Simulation summary

Formula & Space group & Method & Result \\
\hline
BaIn2Sb & P4mm & r2SCAN+rVV10 & unit cell volume (Z = 1) 132.7 Å³; volume per atom 33.17 Å³ \\
monoclinic NbS2Cl2 & #12 & PET-MAD-S 1.6+D3(BJ) (machine-learned potential) & unit cell volume (20 atoms) 429.5 Å³; volume per atom 21.48 Å³ \\